First-principles data

r2SCAN gives the 99Ru Mössbauer resonance in CaIn5Ru in P4/mmm an isomer shift against Ru metal (Ru) of -0.57 mm/s and a quadrupole coupling (Ru) of 0.04 mm/s.
r2SCAN+rVV10 gives Ba4SeS3 in Cmmm an electron density of states mass of 1.0 m_e, an effective density of conduction states at 300 K of 2.7e+19 per cm³, a distance to the next conduction band of 0.00 eV, a hole mass of 0.92 m_e, a hole density of states mass of 2.0 m_e and an effective density of valence states at 300 K of 7.2e+19 per cm³.
HSE06 gives Br3FrMn in P63/mmc (remark: not the ground state) a net magnetic moment of 1.00 μB/atom.
r2SCAN predicts that L12 InPt3 (ε_[001] = +2.4%, uniaxial) has a density of 17.86 g/cm³, a mean distance to the nearest neighbour of 2.814 Å, a shortest distance from In to its first shell of neighbours of 2.814 Å, a longest distance from In to its first shell of neighbours of 2.861 Å and a mean transverse strain of -0.854 %. As measured, unstrained InPt3 (yixunite, Pm-3m) has a density of 18.33 g/cm³ (given as specific gravity).
r2SCAN+SOC gives valence-band holes in AlF4In in C2/c a Seebeck coefficient at 900 K (doping 1e+18 per cm³) of 694 μV/K, a Seebeck coefficient at 900 K (doping 1e+19 per cm³) of 496 μV/K, a Seebeck coefficient at 900 K (doping 1e+20 per cm³) of 298 μV/K and a Seebeck coefficient at 900 K (doping 1e+21 per cm³) of 108 μV/K.
r2SCAN+U predicts that SrCu3Ti4O12 in Im-3 has an energy above hull of 10 meV/atom and a density of 5.34 g/cm³.
r2SCAN gives IrNa4Rh3S8 in R-3m an energy above hull of 11 meV/atom, a cohesive energy of 4.12 eV/atom, a density of 4.99 g/cm³, a formation energy with spin-orbit coupling of -0.911 eV/atom and a cohesive energy with spin-orbit coupling of 4.03 eV/atom.
PBEsol gives a neutral Si-on-Sb antisite in Zr6SiSb2 in P31m (27-atom cell, from the pure elements) a formation energy of 0.03 eV.
SG4 gives Cr4Mo2V in R-3m a volume of 12.7 Å³/atom.
PBEsol predicts that Be3Cd5S7Te in Cm (ε_[010] = -1%, uniaxial) has a mean electron effective mass of 0.19 m_e.
r2SCAN predicts that B4NbTi3 in Amm2 has a mean Bader charge (Ti) of 1.36 e, a mean Bader charge (Nb) of 0.91 e and a mean Bader charge (B) of -1.25 e.
r2SCAN predicts that face-centered cubic platinum(111) (Pt-terminated, with Pt beneath) has an outer atoms move out from slab middle (Pt) of 0.01 Å.